According to HSE12s, ordered Mg0.25Cd0.75O in Pmmm (+1.5% biaxial strain in the (001) plane) has a calculated bandgap of 1.58 eV. According to DFT-HSE06, W2VTaS8 in Pmm2 has a calculated bandgap of 0.00 eV. According to DFT-HSE06, a (100)-oriented film of Ir2SrSi2 (about 8 Å thick (on the ordered crystal's own axes), with Ni for the outermost Ir) has a calculated bandgap of 0.00 eV. At the DFT-HSE06 level, C10H8Dy2N4O14S in C2/c (remark: 4f levels left out) shows a calculated bandgap of 4.52 eV. According to DFT-HSE06, GeSiO3 in P2/c (on the lattice of SnSiO3) has a calculated bandgap of 4.55 eV. At the rVV10 level, FeC6Ge2N6 in P-3 (at 2 GPa) (remark: doubtful: the cells may differ in a second way, such as a distortion that only some of them made, so their differences needn't come from the stated change) shows a calculated bandgap of 3.43 eV. According to DFT-HSE06, Rb4KF6 in R-3c has a calculated bandgap of 0.00 eV. At the DFT-HSE06 level, Pd3FeSb8 in R-3 shows a calculated bandgap of 0.00 eV. According to DFT-HSE06, C15H16N2O2 in P-1 has a calculated bandgap of 3.97 eV. According to DFT-PBEsol, Ni2RhCr in F222 (remark: doubtful: it relaxed to a cell whose proportions differ from the given one's by over 8%) has a calculated bandgap of 0.00 eV. At the DFT-HSE06 level, InCrHf2 in P4/mmm (+1.6% uniaxial strain along [100]) shows a calculated bandgap of 0.00 eV. According to DFT-HSE06, SrTi4(PO4)6 in R-3 has a calculated bandgap of 4.68 eV.